With r2SCAN, we obtain for hexagonal Gd6CoBi2 (P-62m) a magnetic moment per formula unit of 47.69 μB.
Calculations on 9R-BaMnO3 with r2SCAN (remark: not the ground state) yield a magnetic moment per formula unit of 3.0 μB.
Calculations on tetragonal AlMoCo6 (P4/mmm) with RPBE (remark: another spin order may be lower) yield a magnetic moment per formula unit of 4.16 μB.
With vdW-DF3-opt2, we obtain for tongbaite (Cr3C2) a magnetic moment per formula unit of 0.00 μB.
Calculations on rhombohedral MnNiS2 (R-3m) with r2SCAN yield a magnetic moment per formula unit of 4.76 μB.
Calculations on cubic Zn6GeO8 (Fm-3m) with r2SCAN yield a magnetic moment per formula unit of 0.00 μB.
With PBE+U, we obtain for orthorhombic KCoNiF6 (Imma) (remark: another spin order may be lower) a magnetic moment per formula unit of 2.00 μB.
With RPBE, we obtain for Zr2VIr3Si3 (Amm2) (remark: another spin order may be lower) a magnetic moment per formula unit of 1.46 μB.
With r2SCAN, we obtain for ZrTi2O6 (P42/mnm) a magnetic moment per formula unit of 0.00 μB.
Calculations on monoclinic Na2RuH2F8 (C2/m) with r2SCAN yield a magnetic moment per formula unit of 0.00 μB.
Calculations on rhombohedral GdCuO2 (R-3m) with r2SCAN (remark: other calculations of this phase find no net moment) yield a magnetic moment per formula unit of 7.0 μB.
With r²SCAN+rVV10, we obtain for orthorhombic Ta2O5 (Cmmm) a magnetic moment per formula unit of 0.00 μB.
Calculations on Cr3Fe3Sn2 (Amm2) with r²SCAN+rVV10 (remark: doubtful; another spin order may be lower) yield a magnetic moment per formula unit of 7.92 μB.
Calculations on tetragonal Hf4CoZn3 (P4/mmm) with r2SCAN yield a magnetic moment per formula unit of 1.35 μB.
With MS-PBEl, we obtain for orthorhombic FePbGe (Pbcm) (remark: another spin order may be lower) a magnetic moment per formula unit of 2.26 μB.
With HSE06, we obtain for La2Si2O7 (Pnma) a magnetic moment per formula unit of 0.00 μB.
Calculations on monoclinic MnVO(PO4) (C2/c) with r²SCAN+U yield a magnetic moment per formula unit of 0.00 μB.
Calculations on monoclinic NaCeP2Se6 (P21/c) with rev-vdW-DF2 yield a magnetic moment per formula unit of 1.0 μB.
Calculations on monoclinic K2SiSe3 (C2/m) with r²SCAN+rVV10 yield a magnetic moment per formula unit of 0.00 μB.
Calculations on NiWO4 (P2/c) with PBEsol (remark: other calculations of this phase find no net moment) yield a magnetic moment per formula unit of 2.00 μB.
Calculations on rock-salt SrTe (Fm-3m) with r2SCAN yield a magnetic moment per formula unit of 0.00 μB.
With r2SCAN, we obtain for tetragonal Co4AlN5 (I-4) a magnetic moment per formula unit of 0.00 μB.
With PBEsol, we obtain for monoclinic Ta2CrMn2Re (C2/m) (remark: another spin order may be lower) a magnetic moment per formula unit of 2.17 μB.
With HSE06, we obtain for monoclinic CoFePdNi (P2/m) (remark: another spin order may be lower) a magnetic moment per formula unit of 6.36 μB.
Calculations on tetragonal Al2SeS2 (I41md) with r2SCAN yield a magnetic moment per formula unit of 0.00 μB.
Calculations on tetragonal Dy2Ir2In (P4/mbm) with PBE (remark: 4f moments left out) yield a magnetic moment per formula unit of 0.00 μB.
With r²SCAN+U+rVV10, we obtain for TlMnFe2Br8 (Cm) a magnetic moment per formula unit of 4.00 μB.
Calculations on PdGaTe4 (P2/m) with r²SCAN+rVV10 yield a magnetic moment per formula unit of 0.00 μB.
With r²SCAN+rVV10, we obtain for cubic Cs3RbTe (Pm-3m) a magnetic moment per formula unit of 0.00 μB.
Calculations on orthorhombic MgTi3Ni2B4 (Pmmm) with PBE yield a magnetic moment per formula unit of 0.00 μB.
With r2SCAN, we obtain for monoclinic Sr16YSc15O40 (Cm) a magnetic moment per formula unit of 0.00 μB.
Calculations on orthorhombic NaSnOF3 (Pnma) with HSE06 yield a magnetic moment per formula unit of 0.00 μB.